We ran r2SCAN+rVV10 on Tl2Np2ZrSe6 (C2/m) and found that its Np atomic magnetic moment μ(Np) is 3.66 μB and its Zr atomic magnetic moment μ(Zr) is 0.09 μB. When Ba2ZnAl5 (Cmcm) is calculated with r2SCAN meta-GGA, the Zn atomic magnetic moment μ(Zn) is 0.04 μB. When Cs2AgCl2F2 (Cmce) is calculated with r2SCAN+rVV10, the Ag atomic magnetic moment μ(Ag) is 0.47 μB, the Cl atomic magnetic moment μ(Cl) is 0.11 μB and the F atomic magnetic moment μ(F) is 0.12 μB. We ran r2SCAN+U on Li3Ni(PO4)2 (C2/m) and found that its Ni atomic magnetic moment μ(Ni) is 1.48 μB. When NiIr2F9 (nickel iridium fluoride) (P321) is calculated with r2SCAN meta-GGA, the Ni atomic magnetic moment μ(Ni) is 1.72 μB and the Ir atomic magnetic moment μ(Ir) is 0.27 μB. When K3Hg2PtO6 (C2/m) is calculated with r2SCAN meta-GGA, the Pt atomic magnetic moment μ(Pt) is 0.27 μB. When Ni2Pd4Cu3 intermetallic (C2/m) is calculated with r2SCAN meta-GGA, the Ni atomic magnetic moment μ(Ni) is 0.94 μB. When MnRhSn intermetallic (P6_3/mmc) is calculated with r2SCAN meta-GGA, the Mn atomic magnetic moment μ(Mn) is 4.03 μB, the Rh atomic magnetic moment μ(Rh) is 0.17 μB and the Sn atomic magnetic moment μ(Sn) is -0.06 μB. We ran r2SCAN meta-GGA on Ba8In2Si (C2/m) and found that its In atomic magnetic moment μ(In) is -0.07 μB and its Si atomic magnetic moment μ(Si) is -0.10 μB. We ran r2SCAN+U on NiMn2O6 (nickel manganese oxide) (P-31m) and found that its Ni atomic magnetic moment μ(Ni) is -1.76 μB, its Mn atomic magnetic moment μ(Mn) is 2.52 μB and its O atomic magnetic moment μ(O) is -0.32 μB. We ran r2SCAN+U on Np2SnF11 (Ibam) and found that its Np atomic magnetic moment μ(Np) is 2.96 μB. We ran r2SCAN+U on Na3CeI6 (sodium cerium iodide) (C2) and found that its Ce atomic magnetic moment μ(Ce) is 1.03 μB. We ran r2SCAN meta-GGA on PdCrO4 (palladium chromium oxide) (I4_1md) and found that its Pd atomic magnetic moment μ(Pd) is 0.03 μB and its Cr atomic magnetic moment μ(Cr) is 1.77 μB. When RbK2CeF8 (rubidium potassium cerium fluoride) (I-4m2) is calculated with r2SCAN meta-GGA, the Ce atomic magnetic moment μ(Ce) is -0.04 μB and the F atomic magnetic moment μ(F) is 0.13 μB. We ran r2SCAN+U on MgMnUO6 (magnesium manganese uranium oxide) (P4_2nm) and found that its Mn atomic magnetic moment μ(Mn) is 2.63 μB and its U atomic magnetic moment μ(U) is 0.05 μB. When Y2CoF8 (yttrium cobalt fluoride) (C2/m) is calculated with r2SCAN+U, the Co atomic magnetic moment μ(Co) is 2.60 μB.